BaAu2SiSe3S (P1, no. 1) | r2SCAN with spin–orbit coupling (remark: The undoped crystal's own electrons and holes change the coefficient by 10 μV/K or more up to 10¹⁸ per cm³ at 900 K, and the second set's often at heavier doping and lower temperature too. Those values hang on the gap, and on giving electrons and holes the same relaxation time. r2SCAN usually makes a gap too narrow. HSE06 gives these bands a gap of 1.41 eV) | undoped thermopower at 600 K with ∇T along the direction of best electrical conduction 49 uV/K | undoped thermopower at 900 K with ∇T along the direction of best electrical conduction 35 uV/K | intrinsic thermopower along the second most conductive direction at 600 K -676 uV/K | intrinsic thermopower along the second most conductive direction at 900 K -466 uV/K | Seebeck coeff. (intrinsic, 3rd most conductive direction, 600 K) -46 uV/K | Seebeck coeff. (intrinsic, 3rd most conductive direction, 900 K) -59 uV/K
Sn(SO3)2 (P21/c, no. 14), tin interstitial, Δμ at the growth limit of lowest defect ΔH_f | r2SCAN with HSE06 band edges (remark: further charges may be stable) | energy of defect formation with the Fermi level at the gap centre 3.71 eV
Pb2SnTi3O9 (Cmmm, no. 65) | MACE-MPA-0 (machine-learned potential) | formation energy per atom -2.40 eV/atom
TiSb(PO4)3 (R3c) | r2SCAN with spin–orbit coupling | SOC-induced valence-band spin splitting 0.00 meV | SOC-induced conduction-band spin splitting 0.00 meV
ordered Sr0.75Ca0.25Se (P4/mmm, no. 123) | r2SCAN+rVV10 | energy separation between the two highest valence bands 0.00 eV
Ca2ZnSbAs (P21/m) | r2SCAN+rVV10 | E above hull 68 meV/atom | cohesive energy 3.39 eV/atom | density 4.17 g/cm³ | formation energy per atom including spin-orbit coupling -0.992 eV/atom
YC (C2/m), (40-3) surface | r2SCAN+rVV10 | surface energy σ 1.23 J/m²
Mg3CdTe4 (P-4m2), (114) surface, ending in Mg3CdTe4 over Mg3CdTe4, from the bulk band edges | r2SCAN+rVV10 | surface electron affinity χ 3.51 eV
HfFe4Al8 (I4/mmm, no. 139) | r²SCAN | formation energy per atom -0.35 eV/atom
BaSrCa2Te4 (P2/m) | r2SCAN+rVV10 | first-order pressure coefficient of the electronic gap -67.8 meV/GPa | calculated hydrostatic deformation potential of the gap (dE_g/dlnV) 2.56 eV | calculated derivative of the smallest direct gap with respect to ln V 2.55 eV | bulk modulus under hydrostatic loading 37.8 GPa
Hf3ZrMo2N6 (P-6m2, no. 187) | r²SCAN | formation energy per atom -1.24 eV/atom
La2IrSn (Cmcm, no. 63) | r²SCAN | unscreened Drude plasma energy 3.43 eV | minimum Drude plasma frequency over polarization directions 1.97 eV | position of the lowest plasmon resonance 12.43 eV | solar absorptance α_s (opaque) 48 % | T_lum (film thickness 10 nm) 34 % | spectral width of the hyperbolic regime 0.10 eV